Calculations on La2ScAlO6 (I4/m) with PBEsol yield a conventional cell volume (20 atoms) of 237.0 Å³.
Calculations on ZrRhCu2 (I4/mmm) with r²SCAN+rVV10 yield a conventional cell volume (8 atoms) of 114.2 Å³.
Calculations on LiSi2As3 (Cc, monoclinic) with r²SCAN+rVV10 yield a conventional cell volume of 507.6 Å³, a number of atoms in the cell of 24 and a volume per atom of 21.15 Å³.
Calculations on W3ReFe8 (P3m1, trigonal) with SevenNet-0 (machine-learned potential) yield a conventional cell volume of 144.4 Å³, a number of formula units Z of 1 and a volume per atom of 12.03 Å³.
With SCAN, we obtain for WTiSi (Pmmn) a conventional cell volume of 91.56 Å³ and a number of formula units Z of 2.
With PET-OMat-S (machine-learned potential), we obtain for V4NbGa3 (I4/mmm) a conventional cell volume of 234.8 Å³, a number of formula units Z of 2 and a volume per atom of 14.67 Å³.
Calculations on Ni3Cu3Sn2 (R3m, rhombohedral) with PBE yield a conventional cell volume (hexagonal axes, 24 atoms) of 330.3 Å³.
Calculations on TiNi5Pt5ZnAl8 (I-4m2, tetragonal) with r²SCAN yield a conventional cell volume (Z = 2) of 531.2 Å³.
Calculations on FrFe2Cl7 (Pnma, orthorhombic) with r²SCAN+U yield a conventional cell volume (40 atoms) of 1165 Å³.
With PBEsol, we obtain for CsO3Cl (P21/m, monoclinic) a conventional cell volume (10 atoms) of 220.5 Å³.
Calculations on ZrNCl (R-3m) with r²SCAN+rVV10 yield a conventional cell volume (hexagonal axes) of 310.7 Å³, a number of atoms in the cell of 18 and a volume per atom of 17.26 Å³.
Calculations on TiAu3 (I4/mmm, tetragonal) with PBEsol yield a conventional cell volume (8 atoms) of 132.5 Å³ and a volume per atom of 16.56 Å³.
Calculations on Cu5Pt7 (P3m1) with PBEsol yield a conventional cell volume (12 atoms) of 165.1 Å³.
Calculations on Pd2PtSe6 (R-3) with rVV10 yield a conventional cell volume (hexagonal axes, 27 atoms) of 574.3 Å³.
Calculations on Sn2SbVO6 (Pmm2, orthorhombic) with PBEsol yield a conventional cell volume (Z = 1) of 141.3 Å³.
With optB88-vdW, we obtain for orthorhombic PdS2 a conventional cell volume (Z = 4) of 236.0 Å³.
Calculations on HoBi (Fm-3m) with rev-vdW-DF2+U yield a conventional cell volume of 254.8 Å³ and a number of formula units Z of 4.
Calculations on Tl2Au2Se3S (Amm2, orthorhombic) with MACE-MPA-0 (machine-learned potential) yield a conventional cell volume of 472.8 Å³, a number of formula units Z of 2 and a volume per atom of 29.55 Å³.
Calculations on Cs4MgS3 (P-1) with r²SCAN+rVV10 yield a conventional cell volume (Z = 2) of 591.4 Å³.
Calculations on Mn3CuAl4 (Pmmm, orthorhombic) with PET-OMat-S (machine-learned potential) yield a conventional cell volume (Z = 1) of 103.8 Å³.
Calculations on BaCaTi2O6 (P4mm) with SevenNet-0 (machine-learned potential) yield a conventional cell volume of 129.0 Å³ and a number of formula units Z of 1.
With PET-MAD-S 1.6 (machine-learned potential), we obtain for ZrSi3C4 (P-4m2, tetragonal) a conventional cell volume of 93.68 Å³, a number of formula units Z of 1 and a volume per atom of 11.71 Å³.
With PET-OMat-S (machine-learned potential), we obtain for TlCoF6 (R-3, rhombohedral) a conventional cell volume (hexagonal axes, 24 atoms) of 326.2 Å³.
Calculations on V5Ru2 (C2/m, monoclinic) with PET-MAD-S 1.6 (machine-learned potential) yield a conventional cell volume of 184.9 Å³ and a number of formula units Z of 2.